Calculated properties

We ran SOGGA on TiNi2Al [Fm-3m] and found that its lowest q = 0 optical phonon frequency ν_opt (minus sign if imaginary) is 124.1 1/cm.
When tetragonal Cu3PSe4 [I-42m, #121] is calculated with LDA+U, the lowest q = 0 optical phonon frequency ν_opt (minus sign if imaginary) is 53.88 1/cm.
When trigonal SnCSi [P-3m1, #164] is calculated with hybrid DFT (HSE06), the lowest q = 0 optical phonon frequency ν_opt (minus sign if imaginary) is 78.42 1/cm.
When tetragonal Li2BaSnO4 [I-42m, #121] is calculated with DFT (PBEsol), the lowest q = 0 optical phonon frequency ν_opt (minus sign if imaginary) is 132.8 1/cm, the ε∞ (isotropic average) is 3.804, the directionally averaged long-wavelength refractive index is 1.950 and the optical anisotropy Δn (ne − no) is 0.044.
When cubic Li6PO5Br [F-43m, #216] (using the Li6PO5Cl cell parameters) is calculated with r2SCAN+D4, the lowest q = 0 optical phonon frequency ν_opt (minus sign if imaginary) is 76.79 1/cm, the ε∞ (isotropic average) is 2.760, the directionally averaged long-wavelength refractive index is 1.661 and the optical anisotropy Δn (ne − no) is 0.000.
We ran hybrid DFT (HSE06) on tetragonal SrMnRhP2 [I-4m2, #119] and found that its lowest q = 0 optical phonon frequency ν_opt (minus sign if imaginary) is 104.8 1/cm.
We ran DFT (PBEsol) on TiSnSe2Te2 [C2/m] (on the lattice of HfSnSe2Te2) and found that its lowest q = 0 optical phonon frequency ν_opt (minus sign if imaginary) is 38.74 1/cm.
When monoclinic BiSeI [C2/m, #12] (using the BiSI cell parameters) is calculated with rVV10, the lowest q = 0 optical phonon frequency ν_opt (minus sign if imaginary) is 36.50 1/cm.
When hexagonal Hf4AlPC2 [P-6m2, #187] is calculated with DFT (r2SCAN), the lowest q = 0 optical phonon frequency ν_opt (minus sign if imaginary) is 70.15 1/cm.
We ran DFT (r2SCAN) on tetragonal InGa2Sb3 [I-4m2, #119] (at 1 gigapascals) and found that its lowest q = 0 optical phonon frequency ν_opt (minus sign if imaginary) is 51.44 1/cm, its direction-averaged lattice contribution to the thermal conductivity at 300 K is 14.52 W/(m K), its κ_lat ⊥ c at 300 K is 15.89 W/(m K) and its average lattice thermal conductivity of the isotopically pure crystal at 300 K is 14.70 W/(m K).
We ran optB86b-vdW on rhombohedral BaSrTe2 [R-3m, #166] and found that its lowest q = 0 optical phonon frequency ν_opt (minus sign if imaginary) is 81.14 1/cm.
When Y2C electride [R-3m] (+1.6% biaxial strain in the (0001) plane) is calculated with DFT (PBEsol), the lowest q = 0 optical phonon frequency ν_opt (minus sign if imaginary) is 130.9 1/cm.
We ran rVV10 on C12H20CoN2O12 [C2/m] (at 2 GPa) and found that its lowest q = 0 optical phonon frequency ν_opt (minus sign if imaginary) is -205.6 1/cm.
We ran DFT (PBEsol) on monoclinic MgGaInSe2Te2 [C2, #5] and found that its lowest q = 0 optical phonon frequency ν_opt (minus sign if imaginary) is 55.03 1/cm.
When cubic Cu3AsS4 [P-43m, #215] ((001)-plane biaxial strain: +2.4%, cell clamped out of plane) is calculated with DFT (r2SCAN), the lowest q = 0 optical phonon frequency ν_opt (minus sign if imaginary) is 80.50 1/cm.
When trigonal InGaPBi [P3m1, #156] is calculated with DFT (PBEsol), the lowest q = 0 optical phonon frequency ν_opt (minus sign if imaginary) is 33.42 1/cm.